First-principles data

Within DFT-r2SCAN, ScNbCo in C2/m is found to have an E_hull of 110 meV/atom, a cohesion energy of 5.15 eV/atom, a N(EF) of 0.73 per eV per atom, a bare linear specific-heat coefficient γb of 5.16 mJ/(mol K²) and a crystal density of 6.35 g cm⁻³.
Within PBEsol+DMFT, Pb2TiS3Se3 in P3m1 is found to have a coefficient of the T-linear term in the electronic heat capacity of 2.430 mJ/(mol K²).
Hf6CoIn2 in P-62m was studied in DFT-r2SCAN, where its E_hull equals 0.0 meV/atom, its cohesion energy equals 5.55 eV/atom, its N(EF) equals 1.00 per eV per atom, its bare linear specific-heat coefficient γb equals 21.15 mJ/(mol K²), its crystal density equals 12.09 g cm⁻³ and its formation energy per atom including spin-orbit coupling equals -0.253 eV/atom.
Within DFT-r2SCAN, CaTi2Ir3 in P4/mmm is found to have an E_hull of 0.0 meV/atom, a cohesion energy of 6.28 eV/atom, a N(EF) of 0.49 per eV per atom, a bare linear specific-heat coefficient γb of 6.96 mJ/(mol K²), a crystal density of 11.92 g cm⁻³ and a formation energy per atom including spin-orbit coupling of -0.803 eV/atom.
Within DFT-r2SCAN, YPtAl3 in P21/m is found to have an E_hull of 77 meV/atom, a cohesion energy of 4.98 eV/atom, a N(EF) of 0.36 per eV per atom, a bare linear specific-heat coefficient γb of 4.20 mJ/(mol K²), a crystal density of 6.46 g cm⁻³ and a formation energy per atom including spin-orbit coupling of -0.864 eV/atom.
Within DFT-r2SCAN, MnFe8 in I4/mmm is found to have an E_hull of 47 meV/atom, a cohesion energy of 4.46 eV/atom, a N(EF) of 0.70 per eV per atom, a bare linear specific-heat coefficient γb of 14.94 mJ/(mol K²) and a crystal density of 7.79 g cm⁻³.
Within r²SCAN+rVV10, amorphous Ge8Se60Te32 (remark: a learned potential made the glass) is found to have a lattice vibrational entropy at 300 K of 5.52 k_B per atom and a phonon zero-point energy of 22.3 meV/atom.
Within r²SCAN+rVV10, Cs2LiScI6 in P-3m1 is found to have a CV at 50 K of 160 J/(mol K), a CV at 100 K of 210 J/(mol K), a CV at 200 K of 237 J/(mol K), a CV at 298 K of 243 J/(mol K), a CV at 600 K of 248 J/(mol K) and a CV at 1000 K of 249 J/(mol K).